Calculated properties

formula, space group, method, result
Tl2VCl5, P4/mmm, r2SCAN+U+rVV10, absolute value of the spin moment μS at the V site (SOC included) 1.74 Bohr magnetons
FrHgAmSe3, Cmcm, r2SCAN+rVV10, absolute value of the spin moment μS at the Am site (SOC included) 5.81 Bohr magnetons; net spin moment with SOC 5.85 μB per formula unit
Mn2Au4Zn3, C2/m, DFT-r2SCAN, absolute value of the spin moment μS at the Mn site (SOC included) 4.15 Bohr magnetons
Ni12PtSb3, P4/mmm, DFT-r2SCAN, absolute value of the spin moment μS at the Pt site (SOC included) 0.25 Bohr magnetons; net spin moment with SOC 2.02 μB per formula unit
Cs3US4, Cmmm, r2SCAN+rVV10, absolute value of the spin moment μS at the U site (SOC included) 1.07 Bohr magnetons
LiTlInCl6, P312, r2SCAN+rVV10, absolute value of the spin moment μS at the Tl site (SOC included) 0.19 Bohr magnetons
Ti2TaCo3, P4/mmm, DFT-r2SCAN, absolute value of the spin moment μS at the Ti site (SOC included) 0.23 Bohr magnetons; absolute value of the spin moment μS at the Ta site (SOC included) 0.17 Bohr magnetons; net spin moment with SOC 3.69 μB per formula unit
Gd2AlSiI2, P3m1, r2SCAN+rVV10, absolute value of the spin moment μS at the Gd site (SOC included) 7.08 Bohr magnetons
MnAuZn3, Cmcm, DFT-r2SCAN, absolute value of the spin moment μS at the Mn site (SOC included) 3.96 Bohr magnetons
Li3Sc2US6, C2/m, DFT-r2SCAN, absolute value of the spin moment μS at the U site (SOC included) 2.23 Bohr magnetons; net spin moment with SOC 2.88 μB per formula unit
Ti4WBi2, I4/mcm, DFT-r2SCAN, absolute value of the spin moment μS at the Ti site (SOC included) 0.22 Bohr magnetons
BaRhPuO6, P-31c, r2SCAN+U, absolute value of the spin moment μS at the Pu site (SOC included) 1.34 Bohr magnetons
Rb2La2US6, C2/m, r2SCAN+rVV10, absolute value of the spin moment μS at the U site (SOC included) 1.77 Bohr magnetons
TaCo2Ni, I-4m2, DFT-r2SCAN, absolute value of the spin moment μS at the Ta site (SOC included) 0.24 Bohr magnetons; net spin moment with SOC 2.07 μB per formula unit
NiSnF6, R-3, r2SCAN+U, absolute value of the spin moment μS at the Ni site (SOC included) 1.76 Bohr magnetons
Hf5FeZn4, P4/mmm, DFT-r2SCAN, absolute value of the spin moment μS at the Fe site (SOC included) 1.63 Bohr magnetons; net spin moment with SOC 0.57 μB per formula unit